crystal & space group & functional & reflectance (450 nm) [%] & reflectance (550 nm) [%] & reflectance (633 nm) [%] & reflectance (650 nm) [%] \\
\hline
GaTh5Se4 & I4/m & r²SCAN+rVV10 & 35 & 42 & 52 & 53 \\
Y3Mg3IrCuAl & No. 174 & r2SCAN meta-GGA & 55 & 60 & 62 & 61 \\
Mg3ZnIn & No. 12 & r2SCAN meta-GGA & 88 & 87 & 87 & 87 \\
Ni4InSi & Pmc21 & r2SCAN meta-GGA & 45 & 53 & 58 & 59 \\
HfTiCu & I4mm & r2SCAN meta-GGA & 59 & 60 & 57 & 56 \\
MnFeN2 & No. 160 & r2SCAN meta-GGA & 44 & 44 & 48 & 47 \\
Au8Zn2Al3 & Cmmm & r2SCAN meta-GGA & 73 & 79 & 82 & 82 \\
TiPt4In & No. 63 & r2SCAN meta-GGA & 61 & 61 & 58 & 58 \\
MgPdAu & No. 194 & r2SCAN meta-GGA & 57 & 61 & 64 & 64 \\
Ag3Br4 & I41/amd & r²SCAN+rVV10 & 10 & 8 & 12 & 12 \\
W2Cr3Fe & No. 166 & r2SCAN meta-GGA & 59 & 61 & 62 & 62 \\
LaYSb & I4/mmm & r²SCAN+rVV10 & 39 & 34 & 33 & 35 \\